DFT results

Within DFT-PBE, ZrSiC$_2$ (R3m) is found to have a conventional cell volume (hexagonal axes) of 160.8 Å³, a number of atoms in the cell of 12 and a volume per atom of 13.40 Å³.